At the r2SCAN meta-GGA level, Hf4PtK4O12 (P-3m1) shows a unit cell volume (21 atoms) of 289.6 Å³ and a volume per atom of 13.79 Å³.
According to HSE06+D3, oxygen (O) (P3221) has a unit cell volume (9 atoms) of 114.0 Å³.
At the HSE06+D3(BJ) level, C4N5S3 (P-1) shows a unit-cell volume of 325.0 Å³, a number of atoms in the cell of 24 and a volume per atom of 13.54 Å³.
At the r²SCAN+rVV10 level, Ta2AlLaO8 (P2/m) shows a unit-cell volume (12 atoms) of 146.3 Å³.
According to OFR2, Sc3As2Se (Immm) has a volume of the unit cell (Z = 2) of 240.4 Å³.
At the r2SCAN meta-GGA level, USbTe (P4/nmm) shows a unit cell volume of 176.4 Å³ and a number of formula units Z of 2.
According to PET-MAD-S 1.6+D3(BJ) (machine-learned potential), LuFr3F6 (I4/m) has a cell volume (Z = 2) of 494.7 Å³ and a volume per atom of 24.74 Å³.
According to r²SCAN+U, La2MnTiO6 (P21/c) has a volume of the conventional unit cell of 255.8 Å³ and a number of atoms in the cell of 20.
At the DFT (PBEsol) level, CoCuLuP2 (F222) shows a unit cell volume of 269.1 Å³, a number of formula units Z of 4 and a volume per atom of 13.46 Å³.
According to PET-OMat-S (machine-learned potential), InZnCuSb2 (Pmmm) has a unit cell volume of 118.1 Å³ and a number of formula units Z of 1.
At the r2SCAN meta-GGA level, InMn3C (Pm-3m) shows a unit cell volume (5 atoms) of 68.25 Å³.
According to r2SCAN meta-GGA, Ta11LiSi24 (C2) has a cell volume V (72 atoms) of 1035 Å³.
According to r2SCAN meta-GGA, hollandite Ru4KO8 has a unit cell volume (26 atoms) of 307.3 Å³ and a volume per atom of 11.82 Å³.
According to r2SCAN meta-GGA, GaAlCaB2O7 (R3c) has a volume of the conventional unit cell (hexagonal axes, Z = 6) of 967.8 Å³.
At the DFT (PBEsol) level, CoTiSi (Pnma) shows a volume of the conventional unit cell of 151.6 Å³ and a number of atoms in the cell of 12.
According to r²SCAN+U, Ga2Ni3Ba5O14 (P-3m1) has a unit cell volume (24 atoms) of 329.5 Å³ and a volume per atom of 13.73 Å³.
According to r2SCAN meta-GGA, CdPt4Ce (F-43m) has a unit cell volume of 439.7 Å³, a number of atoms in the cell of 24 and a volume per atom of 18.32 Å³.
According to EAM (force field), Pd2Pt2Co3 (I4/mmm) (remark: doubtful: it relaxed to a cell whose proportions differ from the given one's by over 8%) has a unit-cell volume of 181.7 Å³ and a number of formula units Z of 2.
According to DFT (PBE), TiTaHf2N4 (Cmmm) has a cell volume V of 175.8 Å³ and a number of formula units Z of 2.
At the DFT-LDA level, rock-salt ZnS (Fm-3m) shows a cell volume of 122.3 Å³, a number of formula units Z of 4 and a volume per atom of 15.28 Å³.
According to DFT (PBEsol), zinc-blende boron monophosphide has a cell volume V of 92.42 Å³ and a number of atoms in the cell of 8.
At the PET-OMat-S (machine-learned potential) level, In2Sc2Ga3N7 (I4/mmm) shows a cell volume of 318.3 Å³ and a number of formula units Z of 2.
According to DFT-LDA, BiSrO2Cl (Cmcm) has a volume of the unit cell (20 atoms) of 372.5 Å³.
At the r²SCAN+U level, PdFe2MgO6 (R3) shows a unit cell volume (hexagonal axes, Z = 3) of 309.3 Å³.